Simulation summary

formula; space group; system; theory; remark; result
Cs₂H₂P₂O₇; C2/c, No. 15; -; r2SCAN; without LO-TO splitting; highest Γ-point phonon frequency 2687 cm⁻¹
PdNiTe4; P2/m; +6.75% shear strain between [001] and [010]; N12-SX; -; calculated band gap 0.00 eV
Y₃AlGe₃ (yttrium aluminum germanide); Cmcm, No. 63; -; HSE06; -; calculated band gap 0.00 eV
UPTe; I4/mmm; -; r2SCAN; -; ρλ along the worst axis 209 ×10⁻¹⁶ Ω m²
monoclinic Al₂O₃(100)/cubic SrTiO₃(100) heterojunction; -; -; r2SCAN+rVV10 with HSE06 band edges; -; "VBO (Al₂O₃ relative to SrTiO₃) -0.26 eV; CBO (Al₂O₃ relative to SrTiO₃) 3.04 eV"
Ca₅SnS₆ (calcium tin sulfide); C2/m, No. 12; 600 K; r2SCAN; -; "lattice thermal conductivity along the a axis 2.4 W m⁻¹ K⁻¹; LTC along the b-axis 2.4 W m⁻¹ K⁻¹; κ_lat (c axis) 2.4 W m⁻¹ K⁻¹"
NaLuPo2; R-3m; +0.8% uniaxial strain along [11-20]; PBEsol; doubtful; "mean high-frequency relative permittivity 9.482; static refractive index n(0) averaged over directions 3.079"
NiPdSi₂ (nickel palladium silicide); Pmc2₁, No. 26; -; PBEsol; -; formation energy per atom -0.60 eV/atom
Sc-Hf-In compound Sc₅HfIn₆; Immm, No. 71; -; r2SCAN; -; calculated band gap with SOC 0.00 eV
Ta2Se9; C2/c; -; r2SCAN+rVV10; -; effective mass of electrons 0.87 m₀
Nb6Mo5Al; Immm; -; optB88-vdW; doubtful: it includes the strain energy of another functional's geometry; formation energy per atom -0.15 eV/atom
CSe₂ (carbon diselenide); P4₂/mnm, No. 136; at 3 GPa; GLLB-SC; doubtful; harmonic mean of the directional hole effective masses 0.557 m₀